First-principles data

a dielectric-dependent hybrid with spin–orbit coupling run on β-(AlxGa1−x)2O3 (x = 0.125)/β-(AlxGa1−x)2O3 (x = 0.375) heterostructure on β-Al0.5Ga1.5O3(001) (remark: this method failed a lab check: barrier for holes) finished: hole barrier from the first layer into the second = 0.061 eV
r2SCAN+rVV10 run on Ba2AlCrTe5 in Cmc21, no. 36 finished: bulk modulus = 33 GPa
r2SCAN meta-GGA run on Ca2NiPt3Sn4 in P-4m2 finished: states at Fermi level with spin-orbit coupling = 0.45 per eV per atom
r2SCAN with HSE06 band edges run on Sr2ZnN2 in I4/mmm, no. 139, H(i) center, in the growth that favours it most (remark: further charges may be stable) finished: formation energy with Fermi level at valence band top (charge +1) = -0.49 eV, formation energy with Fermi level at valence band top (charge -1) = 2.31 eV